We ran r2SCAN+rVV10 on Ba(OH)I·4H₂O (space group P1̄) and found that its elastic constant (C24) is 0.4 GPa, its elastic constant (C25) is 1.2 GPa, its elastic constant (C26) is -1.1 GPa, its elastic constant (C34) is 0.7 GPa, its elastic constant (C35) is 2.2 GPa and its elastic constant (C36) is -1.7 GPa.
We ran HSE on a (011̄)-oriented surface of Te₂O₃F₂ (space group P1̄) (terminated by O over TeF, from the bulk band edges) and found that its surface electron affinity is 2.91 eV.
We ran r²SCAN on Ca2NH (space group Fd-3m) (at 600 K) and found that its median free path (heat carriers) is 26 nm, its median speed (heat carriers) is 3.8 km/s and its median lifetime (heat carriers) is 5.3 ps.
When monolayer MoTe2 on In(001) is calculated with r2SCAN+rVV10, the unrelaxed work of separation is 0.424 J/m², the spacing is 3.37 Å, the work function of the contact is 4.03 eV and the change of vacuum level on adding the sheet is 0.142 eV.